r2SCAN+rVV10 gives the (102) face of Ru2TaGe (ruthenium tantalum germanide) [I4/mmm] a surface energy of 2.03 J/m2.